Computed values

* Ti₃Ga₅ in Pmmm, No. 47: MACE-MPA-0 (machine-learned potential) cell volume V 126.5 Å³, number of formula units Z 1, volume per atom 15.81 Å³
* TiVCo₄ in F4̄3m, No. 216: r²SCAN conventional cell volume 292.4 Å³, number of atoms in the cell 24
* L12-ordered Fe₃Pd: MEAM (force field) unit cell volume (Z = 1) 50.99 Å³
* Au2Cu3 in I4/mmm: GGA-PBEsol volume of the unit cell 136.3 Å³, number of formula units Z 2
* CoNiSi2 in P21/m: PET-OMat-S (machine-learned potential) volume of the unit cell (8 atoms) 91.31 Å³
* Ti₂PtIrCu₂Al₂ in P4̄m2, No. 115: GGA-PBEsol cell volume V (Z = 1) 111.4 Å³
* TlLaTe₂ in R3m, No. 160: r²SCAN cell volume (hexagonal axes) 466.0 Å³, number of atoms in the cell 12
* AgPb(SeO₃)₂ in C2/c, No. 15: r²SCAN volume of the conventional unit cell (40 atoms) 654.8 Å³
* TiCuAl in P3m1, No. 156: EAM (force field) unit cell volume 47.20 Å³, number of atoms in the cell 3
* YAu2Sn in I4/mmm: r²SCAN cell volume 171.5 Å³, number of formula units Z 2
* InAl2 in C2/m: rMS-RPBEl cell volume (6 atoms) 118.5 Å³, volume per atom 19.75 Å³
* Pb₂AuNpO₈ in C2/m, No. 12: r²SCAN unit cell volume 351.1 Å³, number of formula units Z 2